First-principles data

crystal; symmetry; case; functional; remark; result
SrCa3S4; Cmmm; -; r2SCAN+D3(BJ)-ATM; doubtful; electron effective mass m* 0.42 m_0
Co1 Sc1 Si2; Immm, No. 71; -; r²SCAN; -; "interband contribution to ε2 at 3 eV 17; interband contribution to ε2 at 5 eV 11"
C4 Ta2 Ti3; C2/m, No. 12; -; r²SCAN; -; "elongation ratio of the Wulff shape 1.1; Wulff shape flatness 1.03; surface area fraction of the dominant form on the equilibrium crystal shape 65 %; average surface energy of the equilibrium crystal shape 2.121 J m-2; formation energy of a 5 nm nanoparticle -0.662 eV atom⁻¹; sphericity (Wulff construction) 0.82"
Au2 Co1 Ga2; P3m1, No. 156; -; PBEsol; -; K0 133 GPa
P3 Se2 Te1 Y6; C2/m, No. 12; -; r²SCAN; -; "reflectance (λ = 450 nm) 26 %; reflectance (λ = 550 nm) 21 %; reflectance (λ = 633 nm) 14 %; reflectance (λ = 650 nm) 13 %"
O8 Sn3 Ti1; Immm, No. 71; nitrogen dopant on an oxygen site, 4h position, fractional coordinates 0, 0.2, 0.5; r2SCAN with HSE06 band edges; -; "(3+/2+) defect level below the bottom of the conduction band 3.22 eV; (0/1-) defect level above the top of the valence band 2.30 eV; (0/1-) defect level below the bottom of the conduction band 1.46 eV"
O7 Ti2 Zn3; Cmc21, No. 36; -; r2SCAN shifted to the HSE06 gap; -; "direct optical absorption onset E_onset at 1 μm⁻¹ 4.33 eV; theoretical offset of the absorption onset above the band gap 0.08 eV; direct optical absorption onset E_onset at 10 μm⁻¹ 4.46 eV; direct optical absorption coefficient α at λ = 589 nm 0.00 per μm; photovoltaic efficiency limit of a 0.5 μm film from direct optical transitions 0.0 %"
Ba2ZnSi2O7; C2/c; -; r²SCAN; -; "Ba-site Vzz -5.75 ×10²¹ V/m²; EFG asymmetry (Ba) 0.75; Ba quadrupolar coupling constant CQ (absolute value) 32.8 MHz; highest nuclear quadrupole resonance frequency of barium 17.9 MHz; Zn-site Vzz -3.71 ×10²¹ V/m²; EFG asymmetry (Zn) 0.65"
Ge1 N1 Te1; C2/m, No. 12; (023) surface, outermost layer N, subsurface half a plane of Te and N, from the bulk band edges; HSE06; -; conduction band minimum below the vacuum level 3.62 eV
Al4 Ga1 Sb5; Imm2, No. 44; -; r2SCAN+rVV10 and r2SCAN; -; "frequency of the strongest IR mode 317 cm-1; highest infrared intensity among the vibrational modes 588 km/mol; total IR intensity 1963 km/mol; highest polar longitudinal optical phonon frequency 335 cm-1"
Ag1 Au1 Cl1 I1; Cm, No. 8; -; DD-RSH-CAM; -; theoretical bandgap 3.92 eV
C14 MoBe2; -; (20-21) surface; r2SCAN+rVV10; -; surface energy 3.47 J m-2
Fe4CoRh3; P4/mmm; -; r²SCAN; -; "partial DOS of Fe 3d states at EF per eV and Fe atom 1.10; partial DOS of Co 3d states at EF per eV and Co atom 0.20; partial DOS of Rh 4d states at EF per eV and Rh atom 0.31"
Al1 Cu2 Sr2; C2/c, No. 15; -; r²SCAN; -; "partial DOS of Sr 4d states at EF per eV and Sr atom 0.59; partial DOS of Cu 3d states at EF per eV and Cu atom 0.11; partial DOS of Al 3p states at EF per eV and Al atom 1.00"
ilmenite-type LiNbO3; R-3, No. 148; electrons in the conduction band; HSE06 + spin-orbit coupling; -; "thermopower at 900 K for a doping level of 1e+18 cm⁻³ -869 μV/K; thermopower at 900 K for a doping level of 1e+19 cm⁻³ -670 μV/K; thermopower at 900 K for a doping level of 1e+20 cm⁻³ -472 μV/K; thermopower at 900 K for a doping level of 1e+21 cm⁻³ -273 μV/K"
Ag1 Nb3 O8; P21/c, No. 14; -; HSE06; -; theoretical bandgap 3.24 eV
YPS; Pnma; -; r²SCAN; -; "reflectance (λ = 450 nm) 36 %; reflectance (λ = 550 nm) 35 %; reflectance (λ = 633 nm) 34 %; reflectance (λ = 650 nm) 34 %"
As1 In1 Se1 Zn1; R3m, No. 160; (11-20) surface; r2SCAN+rVV10; -; surface ionization potential (IP) 5.41 eV
In1 O9 Sr3 Ti2; P-3m1, No. 164; -; r²SCAN; -; "Ti quadrupolar coupling constant CQ (absolute value) 2.79 MHz; highest nuclear quadrupole resonance frequency of titanium 0.598 MHz"
Ca2Pt2Al3Sn; Cm; -; r²SCAN; -; "σ_abs/V for a small spherical nanoparticle in water at λ = 400–700 nm 18 μm²/μm³; σ_abs/V for a small spherical nanoparticle in water at λ = 700–1350 nm 7.3 μm²/μm³"
Co7 Nb2; C2/m, No. 12; -; r²SCAN; doubtful; "D(E) averaged from about 0.2 eV below to about 0.2 eV above EF 1.007 states/eV per atom; spin polarisation in the vicinity of the Fermi level -45.02 %; largest local spin magnetic moment μ_spin 1.789 Bohr magnetons"
Na4Ag; I41/a; -; r²SCAN; -; "unscreened free-electron (Drude) plasma energy 4.18 eV; first (lowest) plasmon energy 6.12 eV; plasmonic FOM (−Re ε/Im ε) at 633 nm 4.3; solar-weighted absorptance of an optically thick sample 16 %; daylight transmittance of a 10 nm film 70 %; width of the energy range where the principal components of Re ε differ in sign 0.00 eV"
Cs2 P2 Se6 Sn1; P21/c, No. 14; -; MS2; -; E_f -0.67 eV atom⁻¹
Ag1 Cd2 In1 Se4; I-42m, No. 121; yttrium dopant on a cadmium site, under the most favorable growth conditions for the defect; r2SCAN+rVV10 with HSE06 band edges; -; "defect formation energy at the valence band maximum (q = +1) 0.28 eV; defect formation energy at the valence band maximum (q = 0) 1.47 eV"